According to SG4, tetragonal Hf₂InOs in P4/mmm has a bulk modulus of 137 GPa.
At the r2SCAN+rVV10 level, tetragonal Cu₂FePt in P4mm shows a formation enthalpy of -0.08 eV atom⁻¹.